C₁₆H₁₈O₂ (Fdd2); r2SCAN+rVV10; elastic stiffness C44 7.8 GPa; elastic stiffness C55 2.4 GPa; elastic stiffness C66 5.5 GPa